hexagonal Ca-Ag-Al compound Ca2Ag3Al (No. 194) was studied in r²SCAN, where its Ca-site V_zz equals 0.42 ×10²¹ V/m², its Ca quadrupolar asymmetry parameter η_Q equals 0.00, its Ca quadrupolar coupling magnitude equals 0.416 MHz, its position of the highest-frequency peak in the calcium NQR spectrum equals 0.089 MHz, its Ag-site V_zz equals -5.01 ×10²¹ V/m² and its Ag quadrupolar asymmetry parameter η_Q equals 0.74. The (0001) surface of BaAg2MnV2O8 (P-3) (ending in half a plane of Ba over O) was studied in r2SCAN+U, where its calculated band gap energy at the crystal face equals 2.33 eV. tetragonal Co-Ni-Pt compound CoNi3Pt2 (No. 123) (double counting: fixed, kelvin: 600) was studied in PBEsol+DMFT at 600 K with a fixed double counting, where its DMFT magnetic-ion character of the band-edge states (lesser of the two edge values, 0 if there is no gap or a broad band defines it) equals 0.00 %. ScGeSe3 (Cmc21) was studied in HSE06+D3, where its ρ equals 5.20 g/cm3 and its ΔE vs. competing phases equals 101 meV/atom.